With PBEsol, we obtain for ScTi<sub>3</sub>Si<sub>2</sub> (space group Fmm2) a unit-cell volume of 386.4 Å³ and a number of formula units Z of 4.
With r²SCAN, we obtain for TiNbRu2 (space group Fm-3m) a unit-cell volume (16 atoms) of 241.8 Å³.